formula & symmetry & theory & remark & net moment per formula unit [μB] \\
\hline
CdAl$_4$O$_7$ & C2/c & r²SCAN & - & 0.00 \\
K$_3$Ta$_3$O$_6$(BO$_3$)$_2$ & P-62m & r²SCAN & - & 0.00 \\
Sn$_2$VO$_6$ & Amm2 & r2SCAN+U+rVV10 & the magnetic order is undecided & 1.00 \\
Cs$_4$CdPdTe$_4$ & Ibam & r2SCAN+rVV10 & - & 0.00 \\
BaZnFe6O11 & R-3m & r2SCAN+U & - & 10.00 \\
K$_2$Co$_2$O$_5$ & Cmcm & r²SCAN & - & 0.00 \\
Mn$_2$OSe & P-4m2 & RPBE & - & 0.00 \\
LaSnBr$_5$ & Amm2 & optB86b-vdW & - & 0.00 \\
CoIr2Pt & P4mm & r²SCAN & - & 0.00 \\
PuTcB$_2$ & Pnma & r²SCAN & - & 0.00 \\
Mn$_3$Cr$_2$O$_8$ & P-1 & r²SCAN & - & 0.45 \\
TiGeO$_4$ & Cmmm & r2SCAN+rVV10 & - & 0.00 \\
CuZn$_2$(AsO$_4$)$_2$ & P-1 & r2SCAN+U & - & 0.00 \\
GdBrF2 & R-3m & r2SCAN+rVV10 & - & 7.0 \\
TlCuBe$_2$Te$_4$ & I-42m & r²SCAN & - & 0.00 \\
MgCdZnAs$_2$ & P3m1 & r²SCAN & - & 0.00 \\